Computed values

compound & space group & theory & result \\
\hline
Ge1 Hf1 Y1 & No. 129 & DFT-PBEsol & cell volume V 132.7 Å³; number of atoms in the cell 6; volume per atom 22.11 Å³ \\
Os3 Zr1 & No. 221 & DFT-r2SCAN & cell volume V (4 atoms) 62.36 Å³ \\
C1 Ga1 Ta1 Ti1 & No. 186 & DFT-r2SCAN & cell volume V 110.6 Å³; number of formula units Z 2; volume per atom 13.82 Å³ \\
Li2SrTa2S7 & I4/mmm & DFT-PBE & cell volume V 500.9 Å³; number of atoms in the cell 24 \\
TaMnPb2Si2 & C2/m & DFT-PBEsol & cell volume V 230.6 Å³; number of formula units Z 2 \\
dititanium carbide & No. 136 & SCAN & cell volume V (Z = 2) 78.88 Å³; volume per atom 13.15 Å³ \\
C8H12B2N4O5 & No. 18 & r2SCAN+rVV10 & cell volume V (Z = 2) 547.5 Å³; volume per atom 8.830 Å³ \\
Al2 Ca4 N1 & No. 141 & PET-OMAD-S (machine-learned potential) & cell volume V 650.5 Å³; number of atoms in the cell 28; volume per atom 23.23 Å³ \\
Y4Se3S & Cmmm & DFT-r2SCAN & cell volume V 372.6 Å³; number of atoms in the cell 16 \\
Al1 Mo1 & No. 156 & EAM (force field) & cell volume V 102.4 Å³; number of atoms in the cell 6; volume per atom 17.07 Å³ \\
Ba1 S3 Se3 Ta2 & No. 8 & PET-MAD-S 1.6 (machine-learned potential) & cell volume V (Z = 2) 508.1 Å³ \\
Si2O3Br2 & R3 & DFT-r2SCAN & cell volume V (hexagonal axes, 42 atoms) 886.2 Å³ \\
SC16 aluminium arsenide & - & DFT-r2SCAN & cell volume V (16 atoms) 338.2 Å³ \\
Co6 Mg1 Ta1 & No. 123 & DFT-HSE06 & cell volume V 101.7 Å³; number of formula units Z 1 \\
Nb2SiO5 & C2/m & r2SCAN+rVV10 & cell volume V (Z = 4) 356.8 Å³; volume per atom 11.15 Å³ \\
F2 O6 P2 Zr1 & No. 164 & HSE06+D3 & cell volume V (11 atoms) 150.5 Å³ \\